Computed values

Within r²SCAN, Hf2Fe3Ga4 in Fmmm is found to have a Drude plasma frequency of 3.79 eV, a root-mean-square Fermi velocity of 4.96 ×10⁵ m/s, a ρλ of 18.2 ×10⁻¹⁶ Ω m², a ħω_p,min of 3.04 eV, a maximum Drude plasma frequency of 4.15 eV and a ρλ along the most favorable axis of 15.5 ×10⁻¹⁶ Ω m². Within r²SCAN, trigonal RbCeCu₂P₂ in P3̄m1, no. 164 is found to have a Drude plasma frequency of 0.90 eV, a root-mean-square Fermi velocity of 1.54 ×10⁵ m/s, a ρλ of 129 ×10⁻¹⁶ Ω m², a ħω_p,min of 0.19 eV, a maximum Drude plasma frequency of 1.10 eV and a ρλ along the most favorable axis of 87.3 ×10⁻¹⁶ Ω m².